1. trigonal InFeNAs (space group P3m1, #156): PBEsol cell volume 62.03 Å³, number of atoms in the cell 4